With r²SCAN, we obtain for Sr3Nb4O12 (Im-3) a magnetic moment per formula unit of 0.00 μB.
With SOGGA, we obtain for monoclinic RhMnSe4 (C2/m) (remark: another spin order may be lower) a magnetic moment per formula unit of 2.69 μB.
With PBE, we obtain for Lu4OsFe6Ge6 (Im-3m) (remark: another spin order may be lower) a magnetic moment per formula unit of 7.80 μB.
With HSEsol, we obtain for HoNiGe2 (Cmcm) (remark: other calculations of this phase find no net moment) a magnetic moment per formula unit of 4.08 μB.
With r²SCAN+U, we obtain for monoclinic KCu2H3P2O8F2 (C2/m) a magnetic moment per formula unit of 0.00 μB.
Calculations on trigonal Pb2MgF6 (P-31m) with r²SCAN yield a magnetic moment per formula unit of 0.00 μB.
Calculations on rhombohedral FePd5 (R32) with r²SCAN yield a magnetic moment per formula unit of 5.04 μB.
Calculations on KCoW2O8 (P-3m1) with r²SCAN yield a magnetic moment per formula unit of 0.00 μB.
Calculations on orthorhombic K2Li2GeS4 (C222) with HSE06 yield a magnetic moment per formula unit of 0.00 μB.
With r²SCAN+rVV10, we obtain for Li4AgI5 (R3m) a magnetic moment per formula unit of 0.00 μB.
Calculations on orthorhombic KAgLu2Se4 (Imma) with r²SCAN yield a magnetic moment per formula unit of 0.00 μB.
Calculations on triclinic (NS2Cl2)2(S2O3) (P1) with r²SCAN+D3 yield a magnetic moment per formula unit of 0.00 μB.
Calculations on YMn6Sn4Ge2 (P6/mmm) with PBEsol (remark: other calculations of this phase find no net moment) yield a magnetic moment per formula unit of 12.23 μB.
Calculations on monoclinic NaMnAs2O7 (C2) with r²SCAN+U yield a magnetic moment per formula unit of 0.00 μB.
Calculations on cubic Cs2CrBr6 (Fm-3m) with r²SCAN+SOC (remark: other calculations of this phase find no net moment) yield a magnetic moment per formula unit of 2.52 μB.
With r²SCAN, we obtain for tetragonal Ti2CuAl5 (P4/mmm) a magnetic moment per formula unit of 0.00 μB.
With r²SCAN+D4, we obtain for (NF3)(BrF5) (Cm) a magnetic moment per formula unit of 0.00 μB.
With r²SCAN, we obtain for cubic Ba3ZnO (Pm-3m) a magnetic moment per formula unit of 0.00 μB.
Calculations on tetragonal LiCo2GaO4 (I-42m) with PBEsol yield a magnetic moment per formula unit of 0.00 μB.
Calculations on Sr2YCu3O7 (Pmmm) with r²SCAN yield a magnetic moment per formula unit of 0.00 μB.
Calculations on monoclinic CuNi3I8 (C2/m) with LDA (remark: another spin order may be lower) yield a magnetic moment per formula unit of 4.81 μB.
Calculations on triclinic Cu2ReCl6 (P-1) with r²SCAN+rVV10 yield a magnetic moment per formula unit of 0.00 μB.
With r²SCAN+U, we obtain for trigonal RbFeMo2O8 (P-3) a magnetic moment per formula unit of 0.00 μB.
With r²SCAN+rVV10, we obtain for tetragonal NbTeF2 (P4/mmm) (remark: the magnetic order is undecided) a magnetic moment per formula unit of 0.83 μB.